formula & space group & method & result \\
\hline
tetragonal GeSnO$_2$Br$_2$ & P4mm, #99 & LDA & volume of the conventional unit cell 104.5 Å³; number of formula units Z 1 \\
rhombohedral CuIrO$_2$ & R-3m, #166 & r2SCAN & cell volume V (hexagonal axes, 12 atoms) 146.6 Å³ \\
cubic Cs$_2$LiNF$_6$ & Fm-3m, #225 & PET-OMat-S (machine-learned potential) & unit cell volume (40 atoms) 626.3 Å³ \\
tetragonal CdSn$_4$Te$_5$ & I4, #79 & vdW-DF3-opt1 & unit cell volume 617.9 Å³; number of formula units Z 2 \\
orthorhombic RuNiSi$_2$ & Pmn2$_1$, #31 & PBE & unit cell volume (8 atoms) 104.4 Å³ \\
orthorhombic Sc$_4$As$_3$S & Cmmm, #65 & PET-MAD-S 1.6 (machine-learned potential) & unit cell volume (Z = 2) 317.8 Å³ \\
cubic TlCaLaMoO$_6$ & F-43m, #216 & PBE & unit-cell volume 578.6 Å³; number of atoms in the cell 40 \\
cubic Sn$_7$Si & P-43m, #215 & PBEsol & unit cell volume 260.5 Å³; number of formula units Z 1 \\